compound; symmetry; system; method; result
Nb5Mo4Fe; P4/mmm; -; r2SCAN; site moments (Fe) 2.18 μB
KFeO3; Pm-3m; spins 120° spiral; PBEsol; mean distance to the nearest neighbour 2.046 Å